- CaAu4Bi4 (#87): r2SCAN+rVV10 energy above the convex hull 58 meV atom⁻¹, E_coh 3.29 eV per atom, density of states at the Fermi level 0.34 per eV per atom, unenhanced Sommerfeld coefficient γ 7.20 mJ/(mol K²), volumetric mass density 11.68 g cm⁻³, SOC-corrected formation energy -0.207 eV per atom
- W3MoC2Si2 (#156): PBEsol+DMFT electronic specific-heat coefficient γ 10.744 mJ/(mol K²)
- Mg6PdIn2 (P-62m): r2SCAN energy above the convex hull 0.0 meV atom⁻¹, E_coh 2.41 eV per atom, density of states at the Fermi level 0.39 per eV per atom, unenhanced Sommerfeld coefficient γ 8.19 mJ/(mol K²), volumetric mass density 4.22 g cm⁻³
- Tb2RhSi3 (#194): r2SCAN energy above the convex hull 0.0 meV atom⁻¹, density of states at the Fermi level 0.25 per eV per atom, unenhanced Sommerfeld coefficient γ 3.60 mJ/(mol K²), volumetric mass density 7.32 g cm⁻³